[Stillinger-Weber (force field)] Cd3Zn4SSe6 in No. 8 (remark: without LO-TO splitting): highest Γ-point phonon frequency = 426 cm^-1
[r2SCAN] La3Cu2 in I4/mmm, (110) surface: surface energy σ = 0.86 J/m²
[r2SCAN] NdBi2O4Cl in P4/mmm, at 300 K: a-axis κph within one 100 nm crystallite = 6.2 W/m-K, single-grain lattice thermal conductivity κl (b axis, 100 nm grain) = 6.2 W/m-K, single-grain lattice thermal conductivity κl (c axis, 100 nm grain) = 0.86 W/m-K
[r2SCAN] Sc2Cu5Al5 in No. 47: average interband dielectric loss factor ε″ over the 800–2500 nm band = 21
[r2SCAN] RbY(SeO3)2 in No. 62, at 300 K: a-axis κph within one 100 nm crystallite = 0.62 W/m-K, single-grain lattice thermal conductivity κl (b axis, 100 nm grain) = 1.6 W/m-K, single-grain lattice thermal conductivity κl (c axis, 100 nm grain) = 0.80 W/m-K
[r2SCAN] Ti3MoRu in No. 63: volume per atom = 15.6 A^3/atom
[PBEsol] ZrTiCu in I4mm: lowest optical phonon frequency at Γ (imaginary shown as negative) = 152.6 cm^-1
[r2SCAN] HfZrRh4Zn2 in No. 123 (remark: metallic, and in good metals electrons carry most of the heat): Pugh's ductility index (B/G) = 2.55, compressional wave velocity = 5.18 km/s, shear wave velocity = 2.63 km/s, average elastic wave velocity vm = 2.95 km/s, TD = 354 K, theoretical minimum κL = 0.95 W/m-K
[r2SCAN] YbCu2 in No. 74: phonon cutoff frequency = 199 cm^-1, mean vibrational frequency = 119 cm^-1, Debye temperature θD from the average phonon frequency = 229 K, largest frequency gap in the phonon band structure = 0 cm^-1, zero-point energy = 22.2 meV/atom, cV(298 K) = 0.242 kJ/(kg K)
[r2SCAN+rVV10 with HSE06 band edges] Sc2TeS2 in No. 71, scandium-site zirconium, in the growth that favours it most (remark: further charges may be stable): defect formation enthalpy with the Fermi energy at midgap = 0.10 eV
[r2SCAN+D3] Ba3C in No. 193, (21-30) surface: surface energy σ = 0.29 J/m²
[PET-OMat-S (machine-learned potential)] Bi4SeTe5 in No. 12 (remark: without LO-TO splitting): highest Γ-point phonon frequency = 142 cm^-1